First-principles data

RbMgCl3 (space group P63/mmc), (10-11) surface, ending in RbCl2 (out of RbCl3) over RbCl, from the bulk band edges by r2SCAN+rVV10 => surface ionization energy 6.9 eV
Ba2Ag5Zn5 (space group Amm2) by r2SCAN meta-GGA (remark: metallic, and in good metals electrons carry most of the heat) => bulk over shear modulus 2.80, longitudinal sound speed 3.35 km/s, transverse sound speed 1.65 km/s, mean sound speed 1.85 km/s, Debye temperature 198 K, minimum lattice thermal conductivity 0.48 W/(m K)